formula & space group & functional & result \\
\hline
Pd₆MnNb & #123 & HSE06 & calculated band gap 0.00 eV \\
C₃₆H₂₆Cl₂N₂O₈ & #2 & r2SCAN+rVV10 & energy above hull 237 meV/atom; cohesive energy 5.28 eV/atom; density 1.57 g/cm³ \\